Calculated properties

We ran MACE-MPA-0 (machine-learned potential) on Fe2Sc3InS8 (R-3m) and found that its conventional cell volume (hexagonal axes, 42 atoms) is 883.5 Å³.
We ran r²SCAN+rVV10 on Sn$_2$KI$_5$ (Ima2, no. 46) and found that its conventional cell volume is 1214 Å³ and its number of atoms in the cell is 32.